Simulation summary

| Crystal | Space group | Case | Functional | Formation energy with the Fermi level at midgap [eV] |
|---|---|---|---|---|
| Ge5Si11 | Cm | Al on Ge's site, site 2a at 0.87 0 0.06, in the growth that favours it most | r2SCAN with HSE06 band edges | 0.39 |